{"formula": "SnSe", "sg": "Pnma", "xc": "HSE06+D3", "calculated energy band gap [eV]": 0.20, "experiment": "band gap = 0.88 eV (B29)"}